## monoclinic lithium metastannate
DFT (r2SCAN) results
temperature coefficient of the valence band edge at 300 K (fixed lattice): 0.43 meV/K
zero-point renormalization of the valence band maximum at fixed lattice parameters: 421 meV
phonon-induced shift of the valence band top at T = 300 K in a fixed cell: 479 meV

## stannite CuZn2InS4 in I-42m, No. 121
DFT (r2SCAN) results
temperature coefficient of the valence band edge at 300 K (fixed lattice): 0.09 meV/K
zero-point renormalization of the valence band maximum at fixed lattice parameters: 35 meV
phonon-induced shift of the valence band top at T = 300 K in a fixed cell: 50 meV

## rhombohedral Y6WO12 in R-3, No. 148
DFT (r2SCAN) results
temperature coefficient of the valence band edge at 300 K (fixed lattice): 0.59 meV/K
zero-point renormalization of the valence band maximum at fixed lattice parameters: 355 meV
phonon-induced shift of the valence band top at T = 300 K in a fixed cell: 460 meV

## alpha-SrSiO3 in C2/c
DFT (r2SCAN) results
temperature coefficient of the valence band edge at 300 K (fixed lattice): 0.59 meV/K
zero-point renormalization of the valence band maximum at fixed lattice parameters: 392 meV
phonon-induced shift of the valence band top at T = 300 K in a fixed cell: 501 meV